Calculated properties

HSE06+D3 predicts that lithium magnesium bismuth antimonide (Li5Mg2Bi2Sb) in R3m, rhombohedral has a magnetic moment of 0.00 μB per formula unit.

DFT-r2SCAN gives Re2Fe3Si in P63/mmc a magnetic moment of 0.00 μB per formula unit.

DFT-r2SCAN predicts that K3YV2O8 in P-3m1 has a magnetic moment of 0.00 μB per formula unit.

DFT-r2SCAN predicts that zirconium titanium boride (Zr3TiB8) in Pmmm, orthorhombic has a magnetic moment of 0.00 μB per formula unit.